Computed values

* PdSr2Si3 in P6/mmm: r2SCAN meta-GGA 4d-projected electron count per Pd site in the occupied bands 9.5, centre of gravity of the occupied Pd 4d states with respect to the Fermi energy -3.21 eV, 3p-projected electron count per Si site in the occupied bands 3.3, centre of gravity of the occupied Si 3p states with respect to the Fermi energy -2.66 eV
* Ni2BiBP2O10 in P2_1/m: r2SCAN+U spacing between the uppermost valence band and the next one of like spin 0.12 eV
* MnMgAc2O6 in Fm-3m: r2SCAN+U magnetic moment per atom 0.00 μB per atom
* CoFeMnSb in F-43m, 121Sb Mössbauer resonance: r2SCAN meta-GGA isomer shift at Sb nuclei (InSb standard) 4.03 mm/s, Mössbauer quadrupole coupling of antimony 0.00 mm/s
* Al3GaP3Sb in Amm2: PET-OMat-S (machine-learned potential) frequency of the lowest Γ-point optical mode (negative values denote imaginary frequencies) 48.42 cm⁻¹
* Sn2Mg3Sr in C2/m: r2SCAN meta-GGA 5s-projected electron count per Sn site in the occupied bands 1.7, centre of gravity of the occupied Sn 5s states with respect to the Fermi energy -7.58 eV, 5p-projected electron count per Sn site in the occupied bands 4.2, centre of gravity of the occupied Sn 5p states with respect to the Fermi energy -2.35 eV
* Li2O in Fm-3m, -1.5% biaxial strain in the (110) plane: DFT (PBEsol) frequency of the lowest Γ-point optical mode (negative values denote imaginary frequencies) 452.0 cm⁻¹, lattice thermal conductivity at room temperature, averaged over x, y and z 24.69 W m-1 K-1, directionally averaged lattice thermal conductivity at room temperature without isotope scattering 25.65 W m-1 K-1
* TiTa2Ru3 in P4/mmm: r2SCAN meta-GGA EFG V_zz (Ti) -0.62 ×10²¹ V/m², η_Q(Ti) 0.00, abs(C_Q) for Ti 3.69 MHz, position of the highest-frequency peak in the titanium NQR spectrum 0.790 MHz, EFG V_zz (Ta) 2.17 ×10²¹ V/m², η_Q(Ta) 0.00
* Mg3SSe2 in Immm: HSE06 hybrid DFT volume 19.3 Å³ per atom
* UTe2Br2 in P-1: r2SCAN+rVV10 shifted to the HSE06 gap computed absorption edge offset above E_g 0.07 eV, direct-transition absorption onset at α = 10 × 10⁴ cm⁻¹ 1.70 eV, optical absorption coefficient for vertical transitions at a wavelength of 589 nm 9.3 per μm, ideal solar conversion efficiency of a 0.5 micron thick PV cell without phonon-assisted absorption 29.3 %
* CoSc2Si2 in Pbam: r2SCAN meta-GGA magnetic moment per atom 0.00 μB per atom
* Sc4C2O in R-3m: r2SCAN meta-GGA (remark: elastically unstable) density ρ 3.59 g/cm3